Calculated properties

SrCuAgGeS3Se (P1), pressurized to 4 GPa | GGA-PBEsol | maximum first-shell bond length around copper 2.371 Å | volumetric strain -6.789 %